Computed values

crystal	space group	method	result
Sn<sub>3</sub>AsO<sub>4</sub>F<sub>3</sub>	R3	SevenNet-0 (machine-learned potential)	unit-cell volume (hexagonal axes) 655.0 Å³; number of formula units Z 3
Y<sub>3</sub>InS<sub>6</sub>	Ia-3	DFT (r2SCAN)	unit-cell volume (Z = 8) 2002 Å³
Y<sub>6</sub>Rh<sub>2</sub>Al<sub>5</sub>GaGe<sub>4</sub>	Amm2	r2SCAN+D3(BJ)	unit-cell volume 695.5 Å³; number of formula units Z 2; volume per atom 19.32 Å³
NiIrSi<sub>2</sub>	Pmc2<sub>1</sub>	DFT (r2SCAN)	unit-cell volume (8 atoms) 105.0 Å³
RhPt3	I4/mmm	DFT (PBEsol)	unit-cell volume (Z = 2) 117.2 Å³
lead iodide (PbI<sub>2</sub>)	P4/nmm	rev-vdW-DF2	unit-cell volume 230.6 Å³; number of formula units Z 2; volume per atom 38.44 Å³
NaCl-type scandium bismuthide	-	r2SCAN+rVV10	unit-cell volume (8 atoms) 214.2 Å³
Ti<sub>9</sub>Sn<sub>4</sub>C<sub>6</sub>	P-3m1	DFT (r2SCAN)	unit-cell volume 264.7 Å³; number of atoms in the cell 19
magnesium plumbide (Mg<sub>2</sub>Pb)	P-3m1	EAM (force field)	unit-cell volume (Z = 1) 75.95 Å³
Na<sub>5</sub>NiSC<sub>2</sub>	P4/mmm	DFT (PBEsol)	unit-cell volume 192.9 Å³; number of atoms in the cell 9
MgPtSi	Pnma	DFT (r2SCAN)	unit-cell volume 191.6 Å³; number of atoms in the cell 12
Ti<sub>4</sub>Ni<sub>4</sub>In<sub>2</sub>BiSb	I-4	HSEsol	unit-cell volume (Z = 2) 402.9 Å³
Ti<sub>3</sub>Ge<sub>2</sub>SiN<sub>8</sub>	R3m	DFT (r2SCAN)	unit-cell volume (hexagonal axes) 425.2 Å³; number of atoms in the cell 42
Zr<sub>4</sub>PtCu	I422	EAM (force field)	unit-cell volume (12 atoms) 235.0 Å³
cubic magnesium germanide	-	vdW-DF2	unit-cell volume 276.3 Å³; number of atoms in the cell 12; volume per atom 23.02 Å³
cadmium metasilicate (CdSiO<sub>3</sub>)	R-3	TPSSh	unit-cell volume (hexagonal axes) 313.1 Å³; number of atoms in the cell 30